formula & space group & system & functional & calculated E$_{g}$ (with SOC) [eV] & experiment \\
\hline
KMnTe2 & I-4m2 & - & r²SCAN+rVV10 & 0.00 & - \\
Au$_{14}$ZnGa & Cmmm, No. 65 & - & r2SCAN & 0.00 & - \\
Sc$_{6}$NiBi$_{2}$ & P-62m, No. 189 & - & r2SCAN & 0.00 & - \\
Au$_{2}$ZnAl & Cm, No. 8 & - & r2SCAN & 0.00 & - \\
Zr6VSb2 & P-62m & - & r2SCAN & 0.00 & - \\
AgAu$_{2}$Sn$_{4}$ & C2/m, No. 12 & - & r2SCAN & 0.00 & - \\
SrAl$_{2}$Sn$_{2}$ & P-3m1, No. 164 & - & HSE06 & 0.00 & - \\
Sr2BiGeSe5 & Cmc21 & - & HSE06 & 0.00 & - \\
Pt3CuSi5 & C2/c & - & r2SCAN & 0.00 & - \\
Ni$_{5}$Pt$_{4}$ & C2/m, No. 12 & - & r2SCAN & 0.00 & - \\
UPdGa$_{5}$ & P4/mmm, No. 123 & - & r2SCAN & 0.00 & - \\
ScSbSe & P4/nmm, No. 129 & - & HSE06 & 0.00 & - \\
Tl$_{4}$CdU$_{3}$O$_{12}$ & Im-3m, No. 229 & - & HSE06 & 2.61 & - \\
SnVO2 & R-3m & - & r2SCAN & 0.00 & - \\
Rh$_{5}$Pt$_{4}$Zn & Pmmm, No. 47 & - & r2SCAN & 0.00 & - \\
RhIrGe2 & Pmn21 & - & r2SCAN & 0.00 & - \\
AgPb$_{2}$Nb$_{3}$O$_{10}$ & I4$_{1}$/amd, No. 141 & - & HSE06 & 2.77 & - \\
anyuiite (AuPb$_{2}$) & - & - & r2SCAN & 0.00 & band gap 0 eV (a metal, no gap) \\
ZnSn$_{0.75}$Si$_{0.25}$As$_{2}$ & I-42d, No. 122 & random solid solution & HSE06 & 0.96 & - \\
MgNi$_{2}$Pt$_{9}$ & P4/mmm, No. 123 & - & r2SCAN & 0.00 & - \\
Ba$_{2}$Au$_{3}$Zn$_{6}$ & P-62m, No. 189 & - & r2SCAN & 0.00 & - \\
La$_{4}$Pt$_{3}$Au & Pmm2, No. 25 & - & r2SCAN & 0.00 & - \\
Th3P4-type U$_{3}$Sb$_{4}$ & - & - & r²SCAN+rVV10 & 0.00 & - \\
ZrNiBi & Pmma, No. 51 & - & r²SCAN+rVV10 & 0.00 & - \\